With r2SCAN, we obtain for Sn4In2Ba [#65] a computed band gap in the presence of spin-orbit coupling of 0.00 eV.
Calculations on amorphous As39Ge30Se31 with r2SCAN+rVV10 (remark: a learned potential made the glass) yield a harmonic vibrational heat capacity per unit mass at 100 K of 0.220 kJ/(kg K), a harmonic vibrational heat capacity per unit mass at 150 K of 0.268 kJ/(kg K), a harmonic vibrational heat capacity per unit mass at 200 K of 0.292 kJ/(kg K), a harmonic vibrational heat capacity per unit mass at 250 K of 0.305 kJ/(kg K), a harmonic vibrational heat capacity per unit mass at room temperature of 0.312 kJ/(kg K) and a harmonic vibrational heat capacity per unit mass at 400 K of 0.320 kJ/(kg K).